Computed values

## amorphous tin indium magnesium oxide (In/(Sn+In+Mg) = 0.24, Mg/(Sn+In+Mg) = 0.18)
r²SCAN+rVV10 results
remark: a learned potential made the glass
S$_{vib}$(300 K): 2.37 k_B per atom
zero point energy E$_{ZP}$: 67.4 meV per atom

## amorphous silicon phosphorus potassium oxide (P/(Si+P+K) = 0.3, K/(Si+P+K) = 0.2)
r²SCAN+rVV10 results
remark: a learned potential made the glass
S$_{vib}$(300 K): 2.03 k_B per atom
zero point energy E$_{ZP}$: 98.1 meV per atom